Computed values

| compound | space group | system | theory | result | expt. |
|---|---|---|---|---|---|
| Zr3Bi2 | Pnma | - | r2SCAN+rVV10 | electron occupation of the 4d subshell per zirconium atom 3.2; zirconium 4d band centre (filled states only, Fermi level at zero) -1.81 eV; electron occupation of the 6s subshell per bismuth atom 1.6; bismuth 6s band centre (filled states only, Fermi level at zero) -11.62 eV; electron occupation of the 6p subshell per bismuth atom 3.6; bismuth 6p band centre (filled states only, Fermi level at zero) -3.32 eV | - |
| Cr2TeO6 | P42/mnm | (100) surface, ending in 3 O over Cr2Te | r2SCAN+U | Cr magnetic moment (topmost sites, within atomic spheres) 2.21 Bohr magnetons | - |
| BaSr8Ca2 | C2/m | - | r²SCAN | average Ba Bader charge 0.40 e; average Sr Bader charge 0.32 e; average Ca Bader charge -1.48 e | - |
| TaRhCu2 | I-4m2 | - | r²SCAN | N(E) within ~0.2 eV of EF 0.564 states/eV per atom; Fermi-surface average of vF 2.087 10⁵ m/s; ħω_p (directional average) 2.554 eV; in-plane Drude plasma frequency 2.926 eV; intraband plasma frequency ωp (E ∥ c) 1.567 eV; orientation-averaged ρλ product 24.18 10⁻¹⁶ Ω m² | - |
| Ca2Cu2AsSb | P-6m2 | -2.4% biaxial strain in the (10-10) plane | MACE-MPA-0 (machine-learned potential) | energy relative to the unstrained structure 8.725 meV/atom; average in-plane normal stress (+ tensile, − compressive) -2.737 GPa | - |
| Zr9Mo4Rh | P63/mmc | - | r²SCAN | N_4d(EF) of Zr in states/(eV·Zr atom) 0.80; N_4d(EF) of Mo in states/(eV·Mo atom) 0.71; N_4d(EF) of Rh in states/(eV·Rh atom) 0.29 | - |
| CdSe | I-43m | on the lattice of HgSe | GW (G₀W₀@HSE06) | strong-absorption edge at α = 10 × 10⁴ cm⁻¹ 3.103 eV; reflectance at 589 nm 16.57 %; n(589 nm) 2.373; k at 589 nm 0.001; n(193 nm) 2.190; k at 193 nm 1.708 | unstrained CdSe (P63mc): refractive index = 2.45 |
| SrMg6Zn6 | Immm | - | r²SCAN | a-axis plasma energy 6.1 eV; ωp (E ∥ b) 4.9 eV; ħω_p,c 4.9 eV | - |